Calculated properties

At the AFQMC on cohesion (with the RPA's size correction) level, Mg$_2$P$_2$Zn [No. 156] shows an atomisation energy per atom calculated with AFQMC of 2.95 eV per atom and a proportion of the cohesion energy arising from correlation effects of 47 %.